UCuAs2 (uranium copper arsenide) (space group P4/nmm)
functional: PBEsol
polycrystalline transverse sound velocity: 2.346 km/s
Debye temperature ΘD from the average sound velocity: 298.3 K

CdSiAsP (space group Cc), silicon vacancy, at the chemical potential limit most favorable to the defect
functional: r2SCAN with HSE06 band edges
E_form at the VBM (q = +3): 2.04 eV
E_form at the VBM (q = +2): 1.20 eV
E_form at the VBM (q = +1): 1.70 eV
E_form at the VBM (q = 0): 2.30 eV
E_form at the VBM (q = -1): 3.68 eV
E_form at the VBM (q = -2): 4.80 eV

Mg2ZnCdSSe3 (space group Cm), periodic 2/2 multilayer
functional: HLE16
hole effective mass (harmonic mean over directions): 0.750 m_e

crystalline Ta3ZrC4 on amorphous ZrO2 with 4.5 O/nm² between them
functional: r2SCAN
remark: a learned potential made the glass; this method failed its lab check
Φm,eff: 3.669 eV

C32H28Br2CuN4 (space group P-1)
functional: r2SCAN+rVV10
μ_Cu: 0.55 μ_B
μ_Br: 0.11 μ_B

Pr3IrO7 (praseodymium iridium oxide) (space group Cmcm)
functional: r2SCAN
shortest Ir–O bond length: 1.97 Å
shortest Pr–O bond length: 2.31 Å

InGaBr4 (indium gallium bromide) (space group P2/c), (010) slab, In termination above 2 Br and 4 Br
functional: r2SCAN+rVV10
perpendicular relaxation of the outermost indium atoms away from the slab's central plane: -0.41 Å

Sc6TeO12 (space group R-3), at p = 12 GPa
functional: HSE06
mean atomic volume: 10.7 Å³ per atom